## α-TbB₃O₆
r2SCAN+rVV10 results
remark: 4f moments left out
total spin moment: 0.00 μB/formula unit